First-principles data

RbBe2F5 [C2] was studied in r²SCAN, where its spontaneous polarization equals 0.7 μC/cm², its upper bound on the polarization switching barrier equals 35.9 meV per atom, its upper bound on the polar well depth equals 35.9 meV per atom and its total-energy difference E(nonpolar reference) − E(polar) equals 35.9 meV per atom.